Q: What does r²SCAN+rVV10 give for Nd4Bi3 (space group I-43d)?
A: The site moments without 4f moments (Nd) is 0.28 μB and the site moments without 4f moments (Bi) is -0.03 μB.

Q: What does DFT-r2SCAN give for intermetallic HoGa (space group Cmcm, #63)?
A: The site moments without 4f moments (Ho) is 0.08 μB.